1. tetragonal ZrSrO3 (I4/mcm), V_O defect, on the 4a site, fractional coordinates 0, 0, 0.25: r2SCAN with HSE06 band edges (remark: further charges may be stable; The perfect crystal gains by a distortion that a defect or a carrier set off in another calculation, so it is probably unstable at 0 K, and these numbers are for the undistorted form) E(2+/1+) - E_VBM 3.68 eV, E_CBM - E(2+/1+) 1.55 eV, E(1+/0) - E_VBM 4.32 eV, donor ionization energy (1+/0) 0.91 eV
2. CrHo2S4 (Pca2_1): DFT-r2SCAN (remark: 4f levels left out) E_above_hull 24 meV/atom, crystallographic density Dx 5.77 g/cm³, net magnetic moment excluding 4f moments 0.00 μB per formula unit
3. BaLaF5 (C2/c): PET-MAD-S 1.6 (machine-learned potential) (remark: without LO-TO splitting) maximum zone-center phonon frequency (no LO-TO splitting) 407 cm^-1
4. Cu2NiCo (R-3m): MACE-MPA-0 (machine-learned potential) softest optical mode frequency at q = 0 (negative if unstable) 87.04 cm^-1
5. Ca3BrCl5 (Cmmm): r2SCAN+rVV10 electron effective mass 0.92 m₀
6. In2CuAsSe2 (I-4m2): DFT-r2SCAN crystallographic density Dx 5.62 g/cm³, formation energy with respect to competing phases 10 meV/atom, electronic DOS g(EF) 0.00 per eV per atom
7. Sb2Se3 (C2/m), electrons: HSE06 with spin–orbit coupling Seebeck coefficient S at T = 600 K and doping concentration 1e+18 cm⁻³ -526 uV/K, Seebeck coefficient S at T = 600 K and doping concentration 1e+19 cm⁻³ -335 uV/K, Seebeck coefficient S at T = 600 K and doping concentration 1e+20 cm⁻³ -175 uV/K, Seebeck coefficient S at T = 600 K and doping concentration 1e+21 cm⁻³ -41 uV/K
8. BiFe2Nb2Sb (Pm): DFT-r2SCAN E_above_hull 141 meV/atom, cohesion energy 4.55 eV/atom, crystallographic density Dx 9.73 g/cm³, formation energy per atom including spin-orbit coupling -0.019 eV/atom